Simulation summary

r²SCAN+rVV10 gives ThRhSn (P-62m) a spin polarisation of the current, negative for the minority spin of 0.00 %, a root-mean-square Fermi velocity of 4.29 10⁵ m/s, a lowest plasma frequency of any direction of 1.65 eV, a resistivity times mean free path of 48.5 10⁻¹⁶ Ω m², a resistivity times mean free path, along the best axis of 26.6 10⁻¹⁶ Ω m² and a resistivity times mean free path, along the worst axis of 82.8 10⁻¹⁶ Ω m².
r²SCAN+rVV10 gives ZnIn2SnSb4 (I-42m) a bulk modulus of 48 GPa.
hybrid DFT (HSE06) predicts that a random substitutional alloy of ZnSnSbAs (I4̄2d) has a gaps to the conduction edge at other points (zone-boundary point k = (0.5, 0.5, 0)) of 0.92 eV.
DFT (r2SCAN) gives Sr₂YIn₃ (Cmmm) a plasma frequency of 3.57 eV, a rms Fermi velocity of 5.64 ×10⁵ m/s, a resistivity times mean free path of 23.7 ×10⁻¹⁶ Ω m², a lowest plasma frequency of 3.38 eV, a highest plasma frequency of 3.91 eV and a resistivity times mean free path along best axis of 21.6 ×10⁻¹⁶ Ω m².